Simulation summary

## KN3 [R-3m]
r²SCAN results
density: 1.662 g cm⁻³
mean nearest-neighbour distance: 1.597 Å
a-axis length: 4.153 Å
lattice constant c: 16.28 Å
mean bond length between the K site and its 6 nearest neighbours: 2.845 Å
experiment: KN3 (I4/mcm): density 2.04 g/cm³ (293 K)

## hexagonal lanthanum ruthenium silicide LaRu₃Si₂ [P6/mmm, #191]
r²SCAN results
density: 8.25 g cm⁻³
energy relative to the most stable decomposition products: 93 meV per atom
electronic DOS g(E_F): 0.26 per eV per atom

## orthorhombic silver copper fluoride Ag₃Cu₂F₇ [Cmmm, #65]
r²SCAN results
density: 6.38 g cm⁻³
energy of cohesion: 3.35 eV/atom

## rhombohedral lithium calcium manganese nitride Li₃CaMnN₃ [R-3, #148]
r²SCAN results
density: 3.04 g cm⁻³
energy relative to the most stable decomposition products: -28 meV per atom
energy of cohesion: 3.86 eV/atom